First-principles data

compound; space group; case; method; result
CrFeGe2; No. 4; -; DFT-r2SCAN; magnetic moment per atom 1.01 μB/atom
CaSnTeO6; P312; -; r2SCAN+rVV10; "shear modulus 57 GPa; Young modulus 145 GPa"
ScNiRh4Ga2; No. 123; -; r2SCAN with spin–orbit coupling; "Ni orbital magnetic moment (spin quantization axis along c) 0.064 μB; mL(Ni) with spins along the a direction 0.087 μB"
Hf2TaWSi2; No. 11; 4 + 4 superlattice; DFT-r2SCAN; E_form -0.72 eV per atom